First-principles data

## ZrTaFe2 in P4/mmm
DFT-r2SCAN results
Zr 4d electron count per atom (filled states): 3.2
band center ε_4d − E$_{F}$ of occupied Zr states: -2.29 eV
Ta 5d electron count per atom (filled states): 4.1
band center ε_5d − E$_{F}$ of occupied Ta states: -2.77 eV
Fe 3d electron count per atom (filled states): 6.9
band center ε_3d − E$_{F}$ of occupied Fe states: -1.98 eV

## C$_{10}$H$_{8}$Cl$_{4}$N$_{2}$Zn in P$\bar{1}$
r²SCAN+rVV10 results
C 2p electron count per atom (filled states): 2.8
carbon 2p band centre (filled states only, valence band top at zero): -4.80 eV
Cl 3p electron count per atom (filled states): 5.4
chlorine 3p band centre (filled states only, valence band top at zero): -1.57 eV